{"compound": "cubic BaHgSe2", "space_group": "Pa-3", "method": "r2SCAN+rVV10", "magnetic moment per formula unit [μB]": 0.00}
{"compound": "hexagonal RbFeO2", "space_group": "P6322", "method": "r2SCAN+U", "total spin moment [μB/formula unit]": 0.00}
{"compound": "tetragonal AgTcO4", "space_group": "I41/amd", "method": "r2SCAN", "total spin moment [μB per formula unit]": 0.00}
{"compound": "tetragonal FeO", "space_group": "P42/mmc", "method": "r2SCAN+U", "total spin moment [μB/formula unit]": 0.00}
{"compound": "tetragonal ScCoAl5", "space_group": "P4/mmm", "method": "PBEsol", "total magnetic moment [μB/formula unit]": 0.00}
{"compound": "NdNiGe3", "space_group": "Cmmm", "method": "r2SCAN", "remark": "4f moments left out", "total magnetic moment per formula unit [μB]": 0.00}
{"compound": "Sc2Fe3Ge4", "space_group": "Fmmm", "method": "r2SCAN", "total spin moment [μB per formula unit]": 6.41}
{"compound": "LaMnTiSi2", "space_group": "I-4m2", "method": "MS-PBEl", "remark": "doubtful; another spin order may be lower", "net magnetic moment [μB/formula unit]": 1.71}
{"compound": "orthorhombic Ca3Al2Ge3", "space_group": "Cmcm", "method": "LDA", "net magnetic moment [μB per formula unit]": 0.00}
{"compound": "RbPbF3", "space_group": "R-3", "method": "r2SCAN", "net magnetisation [μB per formula unit]": 0.00}
{"compound": "hexagonal ReTc3", "space_group": "P63/mmc", "method": "r2SCAN", "total magnetic moment per formula unit [μ_B]": 0.00}
{"compound": "tetragonal CrPt4Ag3", "space_group": "I4/mmm", "method": "PBEsol", "remark": "another spin order may be lower", "magnetic moment per formula unit [μB]": 2.92}
{"compound": "orthorhombic AgCuVO3", "space_group": "Pnna", "method": "PBE+U", "remark": "another spin order may be lower", "total spin moment [μB per formula unit]": 1.00}
{"compound": "tetragonal NpOI", "space_group": "P4/nmm", "method": "r2SCAN+rVV10", "net moment per formula unit [μB]": 0.00}
{"compound": "cubic Ca3Hf2Ge", "space_group": "Fd-3m", "method": "r2SCAN", "magnetic moment [μB per formula unit]": 0.00}
{"compound": "hexagonal Hf6PtAl2", "space_group": "P-62m", "method": "r2SCAN", "total magnetic moment per formula unit [μB]": 0.00}